Computed values

Compound & Symmetry & Case & Theory & Remark & Result \\
\hline
orthorhombic LaGaO3(110)/trigonal GeO2(10-10) heterojunction & - & - & r²SCAN+rVV10 with HSE06 band edges & - & VBO (LaGaO3 − GeO2) 1.41 eV; CBO (LaGaO3 − GeO2) 1.49 eV \\
CsIn2Bi2 & I4/mmm, tetragonal & - & r²SCAN+rVV10 & - & average QTAIM charge of Cs 0.74 e; average QTAIM charge of In 0.24 e; average QTAIM charge of Bi -0.61 e \\
ScNiRuIn & F-43m, cubic & - & r2SCAN & metallic, and in good metals electrons carry most of the heat & electronic thermal conductivity from the Wiedemann–Franz law at 300 K 50 W m⁻¹ K⁻¹; Pugh ratio (K/G) 2.21; compressional wave velocity 5.37 km s⁻¹; shear sound velocity 2.85 km s⁻¹; mean sound velocity v_m 3.19 km s⁻¹; θ_D 379 K; minimal lattice thermal conductivity (k_min) 0.98 W m⁻¹ K⁻¹ \\
Ca4Al6O12Te & I-43m, cubic & - & r2SCAN & signs depend on the cell's orientation & SHG coefficient d14 -0.79 pm/V \\
double perovskite Sr2CaWO6 & P2_1/c, monoclinic & vacant Ca site & HSE06 & - & E_c − ε(+/4+) 3.24 eV \\
Ho3GaS6 & Cmc2_1, orthorhombic & - & r2SCAN & - & hole polaron coupling constant (Froehlich alpha) 1.54; stabilisation energy of the hole polaron 56 meV; hole-polaron mass m_pol 0.93 m_e; ⟨ħω_LO⟩ 36 meV \\
Ti2Ir3Zn2 & C2/m, monoclinic & - & r2SCAN & - & real permittivity ε′ at 633 nm 13; ε_2 at 633 nm 25 \\
RbScMo2O8 & P-3m1, trigonal & - & HSE06 & - & calculated band-gap energy 5.20 eV \\
Pd7Bi & Fm-3m, cubic & - & r2SCAN & - & Pd-4d N(E_F) per eV per Pd atom 1.23; Bi-6s N(E_F) per eV per Bi atom 0.067; Bi-6p N(E_F) per eV per Bi atom 0.25 \\
Hf2WSi2 & P4/mbm, tetragonal & - & r2SCAN & - & shear modulus G 126 GPa; Young modulus 310 GPa \\
YPdP & P63/mmc & - & AM05 & - & atomic volume 18.2 Å³ per atom \\
C16H16N2OS & P-1, triclinic & - & r²SCAN+rVV10 & - & distance between the nearest hydrogen and nitrogen atoms 1.02 angstrom; distance between the nearest carbon and hydrogen atoms 1.08 angstrom; distance between the nearest carbon and oxygen atoms 1.23 angstrom; distance between the nearest carbon and nitrogen atoms 1.33 angstrom; minimum C–C interatomic distance 1.39 angstrom; distance between the nearest carbon and sulfur atoms 1.68 angstrom \\
ScHfSnC & P-6m2 & - & r2SCAN & metallic, and in good metals electrons carry most of the heat & Pugh ratio (K/G) 1.44; compressional wave velocity 5.33 km s⁻¹; shear sound velocity 3.20 km s⁻¹; mean sound velocity v_m 3.54 km s⁻¹; θ_D 404 K; minimal lattice thermal conductivity (k_min) 0.96 W m⁻¹ K⁻¹ \\
CaSb2Te4 & R-3m & holes & r²SCAN + SOC & The undoped crystal's own electrons and holes change the coefficient by 10 μV/K or more up to 10¹⁸ per cm³ at 600 K and up to 10¹⁹ at 900 K, and the second set's often at heavier doping and lower temperature too. Those values, of which some even have their sign reversed, hang on the gap, and on giving electrons and holes the same relaxation time. r2SCAN usually makes a gap too narrow. HSE06 gives these bands a gap of 0.53 eV & thermopower S with 1e+19 carriers/cm³ at 900 K 216 μV/K; thermopower S with 1e+20 carriers/cm³ at 900 K 176 μV/K; thermopower S with 1e+21 carriers/cm³ at 900 K 89 μV/K \\
BeZn5S5Se & P3m1 & - & PBEsol & - & static ε_r 8.9 \\
Al2SbTe4 & P4/nnc, tetragonal & 300 K & r²SCAN+rVV10 & - & median phonon MFP for thermal transport 59 nm; median velocity of the phonons responsible for heat conduction 1.6 km s⁻¹; median τ of heat-carrying phonons 35 ps \\